Simulation summary

HgNa2S4Si (I-42m, tetragonal), -1.5% uniaxial strain along [110] by PET-OMAD-S (machine-learned potential) => lowest optical phonon at the zone centre (negative if imaginary) 35.10 cm⁻¹
MnGa2Se4 (I-4) by r²SCAN + SOC => magnetic anisotropy constant 0.040 MJ/m³, magnetic anisotropy energy 0.045 meV per magnetic atom
Fr2Se4U (I4/mmm, tetragonal) by DFT-HSE06 => calculated band gap 0.93 eV
tetradymite-type Bi2SeTe2 (R-3m, rhombohedral), valence-band holes by HSE06 + SOC => Seebeck coefficient at 900 K (doping 1e+19 per cm³) 67 μV/K, Seebeck coefficient at 900 K (doping 1e+20 per cm³) 237 μV/K, Seebeck coefficient at 900 K (doping 1e+21 per cm³) 110 μV/K
C18H20N2Se2 (P-1) by r²SCAN+rVV10 => energy above hull 190 meV/atom, cohesive energy 4.77 eV/atom, density 1.75 g/cm³
CeMnSi2Tc (I-4m2, tetragonal) by DFT-r2SCAN => interband ε2 (0.5 eV) 42, interband ε2 (0.75 eV) 39, interband ε2 (1 eV) 41, interband ε2 (1.25 eV) 32, interband ε2 (1.5 eV) 25, interband ε2 (2 eV) 20
type-I clathrate K4Si23 by revPBE+D3 => formation energy -0.07 eV/atom
Ag5Pt (Pmmm, orthorhombic) by DFT-HSE06 => lowest optical phonon at the zone centre (negative if imaginary) 44.26 cm⁻¹
scandium chromite (Pnma, orthorhombic), neutral V_{Sc}, 40-atom cell by DFT-PBEsol (remark: not the ground state) => net spin moment of the cell 21 μB, largest spin moment on one atom 2.172 μB
AuCa3Pt (P21/c, monoclinic) by DFT-r2SCAN => nearest neighbours (Pt–Pt) 2.85 Å, nearest neighbours (Ca–Pt) 2.88 Å, nearest neighbours (Ca–Au) 2.98 Å
IrNb6Ta (Pm-3, cubic) by DFT-r2SCAN => unscreened plasma energy of free electrons 3.52 eV, lowest plasmon 10.92 eV, plasmonic quality −ε1/ε2 at 633 nm 0.08, sunlight absorbed by an opaque piece 33 %, daylight through a 10 nm film 12 %, mean interband ε2 from 800 to 2500 nm 69
Lu2NBr3 (C2/m) by r²SCAN+rVV10 => electrons per atom (filled shells, Lu 5d) 1.5, band centre from the valence band top (filled shells, Lu 5d) -2.39 eV, electrons per atom (filled shells, Lu 4f) 14, band centre from the valence band top (filled shells, Lu 4f) -3.36 eV, electrons per atom (filled shells, N 2p) 4.2, band centre from the valence band top (filled shells, N 2p) -1.33 eV